Computed values

Dy₃Rb₃TeS₈ (space group R-3m) by r2SCAN+rVV10 shifted to the HSE06 gap (remark: 4f levels left out) -> theoretical blueshift of the absorption onset from the bandgap 0.17 eV, threshold energy for direct absorption of 10 per micrometer 2.70 eV, α_direct at λ = 589 nm 0.00 per μm, maximum theoretical PV efficiency for a 0.5-micrometer-thick absorber (direct absorption only) 9.1 %
β-AlLi (space group Fd-3m), biaxial ε∥ = +2.25%, (110) plane by SOGGA -> atomic volume 16.3 Å³ per atom